Computed values

Hf$_2$Zn$_2$C (R$\bar{3}$m) by r²SCAN → states at the Fermi level per eV per atom of its element (Hf 5d) 0.42, states at the Fermi level per eV per atom of its element (Zn 3d) 0.004, states at the Fermi level per eV per atom of its element (C 2p) 0.091
HfPd$_{14}$In (P4/mmm) by r²SCAN → states at the Fermi level per eV per atom of its element (Hf 5d) 0.21, states at the Fermi level per eV per atom of its element (Pd 4d) 0.82, states at the Fermi level per eV per atom of its element (In 5s) 0.086, states at the Fermi level per eV per atom of its element (In 5p) 0.28
MgPd2Si2 (Fmmm) by r²SCAN → states at the Fermi level per eV per atom of its element (Pd 4d) 0.21, states at the Fermi level per eV per atom of its element (Si 3p) 0.43
Ti$_5$AgSb$_3$ (P6$_3$/mcm) by r²SCAN → states at the Fermi level per eV per atom of its element (Ti 3d) 0.90, states at the Fermi level per eV per atom of its element (Ag 4d) 0.066, states at the Fermi level per eV per atom of its element (Sb 5s) 0.009, states at the Fermi level per eV per atom of its element (Sb 5p) 0.071